Calculated properties

| Formula | Space group | Case | Method | Remark | E_vac − E_CBM [eV] |
|---|---|---|---|---|---|
| BaIn2P2(100) surface | P21/m | outermost layer In, subsurface P, from the bulk band edges | HSE06 hybrid DFT | - | 3.69 |
| TaVO5 | P4/n | (100) surface, 3.4 Å film | HSE06 hybrid DFT | doubtful: the cell's symmetry or starting geometry may have kept it from a lower structure | 5.73 |
| ordered SnTe0.5Se1.5(20-1) surface | Pm | outermost layer Se, subsurface Sn and Te, from the bulk band edges | r2SCAN+rVV10 | - | 5.27 |
| YAB (YAl3(BO3)4) | - | (10-11) surface, outermost layer O, subsurface O and Al, from the bulk band edges | HSE06 hybrid DFT | - | 1.54 |
| alpha-NaFeO2-type KBiSe2(10-11) surface | - | outermost layer a half-occupied layer of K, subsurface Se, from the bulk band edges | HSE06 hybrid DFT | - | 2.91 |
| BiSBr | P21/m | atomically thin sheet, 2 ML | HSE06+D3 | - | 4.75 |
| AgAlGeO4(110) surface | I-4 | outermost layer O, subsurface Ge, from the bulk band edges | r2SCAN meta-GGA | - | 5.34 |
| alpha-ZnP2O6(100) surface | - | outermost layer a half-occupied layer of Zn, subsurface O, from the bulk band edges | HSE06 hybrid DFT | - | 0.97 |